DFT results

Task: estimate the r2SCAN result for divanadium carbide (Pnma, No. 62).
Answer: formation energy -0.57 eV/atom
When V2C (β, hexagonal, P63/mmc) is measured, the formation enthalpy is -147.4 kJ/mol (298 K).

Task: estimate the r2SCAN+rVV10 result for HgBeSe<sub>2</sub> (P4<sub>1</sub>2<sub>1</sub>2, No. 92).
Answer: cell volume per atom 22.9 Å^3/atom